Computed values

## cubic CdIr2Se4 (Fd-3m)
r²SCAN+rVV10 results
total magnetic moment: 0.00 μB per formula unit

## tetragonal CaMnPtSi2 (I-4m2)
r²SCAN results
remark: another spin order may be lower
net magnetic moment per formula unit: 3.45 μB

## BaSr2FeO5 (Immm)
PBEsol+SOC results
remark: doubtful: the k-mesh, or the interpolation on it, may be too coarse
total spin moment per formula unit: 2.75 μB

## rhombohedral BO2Tl (R3)
r²SCAN results
net magnetic moment per formula unit: 0.00 μB

## NaInS2 (I-42d)
r²SCAN results
net magnetic moment: 0.00 μB per formula unit

## tetragonal Al2Co2RhRuTi2 (P-4m2)
GGA-PBEsol results
net magnetic moment: 0.00 μB/formula unit

## tetragonal F8Na2PuSr (I-4m2)
r²SCAN+U results
magnetic moment per formula unit: 4.00 μB

## Co2Pd2Ni3 (Imm2)
DFT-LDA results
remark: another spin order may be lower
net magnetic moment: 6.15 μB/formula unit

## Gd2Hg (P63/mmc)
r²SCAN+rVV10 results
magnetic moment: 0.00 μB per formula unit

## orthorhombic C2TiV2 (Immm)
r²SCAN results
total magnetic moment: 0.00 μB per formula unit

## trigonal CsS3Y2 (P-3m1)
r²SCAN results
magnetic moment: 0.00 μB per formula unit

## orthorhombic Ca2HN (Pnma)
revTPSS results
magnetic moment: 0.00 μB per formula unit

## alpha-Bi2Te3
r²SCAN+D4 results
total magnetic moment: 0.00 μB/formula unit

## monoclinic Ca2S5Sc4Si (P2/m)
r²SCAN results
net moment: 0.00 μB/formula unit

## monoclinic AgCl6Nb (C2)
r²SCAN+rVV10 results
net magnetic moment: 0.00 μB per formula unit

## Co2NiAl (P4/mmm)
GGA-PBEsol results
remark: other calculations of this phase find no net moment
magnetic moment: 2.80 μB per formula unit

## Rb3LiMn2Br9 (P-3m1)
r²SCAN+U+rVV10 results
total magnetic moment: 9.0 μB/formula unit

## orthorhombic AsCs2Pt (Amm2)
r²SCAN+rVV10 results
net moment: 0.00 μB per formula unit

## tetragonal N3Sc2Zr (I4/mmm)
r²SCAN results
total magnetic moment: 0.00 μB/formula unit

## Na2InGa (F-43m)
r²SCAN results
net moment per formula unit: 0.00 μB

## hexagonal Mn3Sn2Ti3 (P-6m2)
AM05 results
remark: another spin order may be lower
magnetic moment per formula unit: 4.08 μB

## monoclinic Ge2Se5Tl2 (C2/c)
r²SCAN+rVV10 results
magnetic moment: 0.00 μB/formula unit

## rhombohedral Cl6RhSr (R-3m)
BEEF-vdW results
remark: another spin order may be lower
total spin moment per formula unit: 1.00 μB

## PbCu16Cd8Si7Te8S24 (Cm)
r²SCANh results
magnetic moment per formula unit: 0.00 μB

## orthorhombic Mg2NiO3 (Immm)
r²SCAN+U results
net moment per formula unit: 0.00 μB

## orthorhombic N2O2Si2Sr (Cmc2_1)
GGA-PBE results
net moment: 0.00 μB per formula unit

## GaSi2Sb (P3)
r²SCAN+rVV10 results
magnetic moment per formula unit: 0.00 μB

## monoclinic AlLu3O9SiSr (P2_1/c)
r²SCAN results
magnetic moment per formula unit: 0.00 μB

## trigonal Au4CsSn4 (P3m1)
GGA-PBE results
net magnetic moment per formula unit: 0.00 μB

## orthorhombic BO3Rh (Pnma)
r²SCAN results
total magnetic moment: 0.00 μB/formula unit

## trigonal Ca2MnO2SSeZn (P3m1)
SOGGA results
remark: another spin order may be lower
total spin moment: 5.00 μB per formula unit

## rhombohedral Al6Ca6Ga6Hf6La6O48SbSc (R-3)
r²SCAN results
total spin moment: 0.00 μB/formula unit